DFT results

trigonal V8Ge2C3N3 [#164]
functional: r2SCAN
ρλ along the worst axis: 42.1 ×10⁻¹⁶ Ω m²

rhombohedral Th2PbC [#166]
functional: r2SCAN
ρλ along the worst axis: 44.2 ×10⁻¹⁶ Ω m²

tetragonal BaLaIr4Ge4 [#123]
functional: r2SCAN
ρλ along the worst axis: 26.5 ×10⁻¹⁶ Ω m²

tetragonal La5IrSe4 [#139]
functional: r2SCAN+rVV10
ρλ along the worst axis: 46.7 ×10⁻¹⁶ Ω m²

rhombohedral Zn17Al2 [#166]
functional: r2SCAN
ρλ along the worst axis: 15.1 ×10⁻¹⁶ Ω m²

hexagonal HoCuGe [#186]
functional: r2SCAN
ρλ along the worst axis: 125 ×10⁻¹⁶ Ω m²

monoclinic Zn5Ga4Al2 [#12]
functional: r2SCAN
ρλ along the worst axis: 13.7 ×10⁻¹⁶ Ω m²

monoclinic Y6Sb3AsS2 [#12]
functional: r2SCAN+rVV10
ρλ along the worst axis: 26.1 ×10⁻¹⁶ Ω m²

Ti2SnS4 [C2/m]
functional: r2SCAN
ρλ along the worst axis: 46.4 ×10⁻¹⁶ Ω m²

tetragonal HfZrPd [#129]
functional: r2SCAN
ρλ along the worst axis: 15.9 ×10⁻¹⁶ Ω m²

orthorhombic CaIn3Sn2 [#65]
functional: r2SCAN
ρλ along the worst axis: 13.6 ×10⁻¹⁶ Ω m²

monoclinic TaNb2Se6 [#12]
functional: r2SCAN+rVV10
ρλ along the worst axis: 78.2 ×10⁻¹⁶ Ω m²